Task: estimate the DFT (r2SCAN) result for Ni$_{8}$BAs$_{2}$ in C2/m.
Answer: interband ε2 (3 eV) 11 and interband ε2 (5 eV) 7.5

Q: What does DFT (r2SCAN) give for CrB-type tantalum monoboride?
A: The interband ε2 (3 eV) is 12 and the interband ε2 (5 eV) is 13.

Task: estimate the DFT (r2SCAN) result for In$_{8}$Ga$_{2}$Bi in C2/m.
Answer: interband ε2 (3 eV) 7.2 and interband ε2 (5 eV) 1.5

Q: What does DFT (r2SCAN) give for TaRuGa in P$\bar{6}$2m?
A: The interband ε2 (3 eV) is 24 and the interband ε2 (5 eV) is 14.

Q: What does DFT (r2SCAN) give for ScRhAuZn in F-43m?
A: The interband ε2 (3 eV) is 12 and the interband ε2 (5 eV) is 7.6.

Task: estimate the DFT (r2SCAN) result for Ti$_{2}$RhPdCu$_{2}$Al$_{2}$ in P$\bar{4}$m2.
Answer: interband ε2 (3 eV) 13 and interband ε2 (5 eV) 11

Task: estimate the DFT (r2SCAN) result for Nb$_{2}$Cu in P4/nmm.
Answer: interband ε2 (3 eV) 20 and interband ε2 (5 eV) 14

Task: estimate the DFT (r2SCAN) result for BaIn$_{3}$Ge$_{2}$ in C2/m.
Answer: interband ε2 (0.5 eV) 44, interband ε2 (0.75 eV) 40, interband ε2 (1 eV) 36, interband ε2 (1.25 eV) 35, interband ε2 (1.5 eV) 30 and interband ε2 (2 eV) 29